With r2SCAN, we obtain for Ca₁₂PdZn₆ (Im3̄) an average partial charge on calcium by Bader partitioning of 1.19 e, an average partial charge on palladium by Bader partitioning of -3.67 e and an average partial charge on zinc by Bader partitioning of -1.76 e.
With r²SCAN+rVV10, we obtain for RbBiBeS₃ (P2₁/m) an average partial charge on rubidium by Bader partitioning of 0.83 e, an average partial charge on bismuth by Bader partitioning of 1.38 e, an average partial charge on beryllium by Bader partitioning of 1.67 e and an average partial charge on sulfur by Bader partitioning of -1.29 e.